First-principles data

Y7Pt2Se2 in Imm2
functional: r²SCAN
n(Y 4d) per atom summed over filled states: 2.0
normalized first moment of the occupied Y 4d projected density of states about EF: -2.08 eV
n(Pt 5d) per atom summed over filled states: 8.9
normalized first moment of the occupied Pt 5d projected density of states about EF: -3.74 eV
n(Se 4p) per atom summed over filled states: 4.7
normalized first moment of the occupied Se 4p projected density of states about EF: -4.66 eV

Mo3Co3Ni2 in Pmm2
functional: r²SCAN
net magnetic moment μ: 0.63 Bohr magnetons per atom

rhombohedral perovskite BiAlO3, Na interstitial defect (Na_i)
functional: r2SCAN, against HSE06's band edges
depth of the donor charge transition level from the CBM: 0.38 eV
acceptor CTL w.r.t. VBM: 3.76 eV
trap depth of the deepest defect level, relative to the nearest band edge: 0.38 eV

MgCrF5 in C2/c
functional: r2SCAN+U
CBM effective mass: 2.70 m0

Zr3MnCo7Ir in R3m
functional: r²SCAN
μ0M: 0.89 T
spin polarization at the Fermi level: -31 %

NiPdTe in Pnma
functional: r²SCAN
E_f: -0.24 eV atom⁻¹

Ni(H2PO4)2·2H2O in P21/c
functional: r2SCAN+U+rVV10
300 K effective density of valence-band states NV: 3.4e+20 cm⁻³
valence-band separation Ev1 − Ev2 within the VBM spin channel: 0.07 eV

Ni2BiTe in P-6m2
functional: r2SCAN+rVV10
ωp,mid/ωp,max (principal values): 1
integrated solar absorptance A_sol of an optically flat surface: 34 %
visible light transmittance of a film 10 nm thick: 31 %
quasi-static Q_LSPR (−ε1/ε2) at 633 nm: 0.59
reflectance (633 nm): 65 %
absolute reflectance anisotropy between polarizations at 633 nm: 10 points

Fm-3m Al(111) on Fm-3m Xe(111)
functional: r2SCAN+rVV10
minimum interfacial distance: 4.04 Å
interface dipole potential step ΔV: 0.215 eV

URe2 in Cmcm, +3% biaxial strain in the (001) plane, other dimensions held
functional: TASK
computed energy band gap: 0.00 eV

Ca3Fe2Ni4 in C2/m
functional: r²SCAN
E_f: -0.02 eV atom⁻¹

SnS in Cmc21
functional: HSE06 + spin-orbit coupling
thermoelectric power of the undoped crystal at 900 K: -191 μV K⁻¹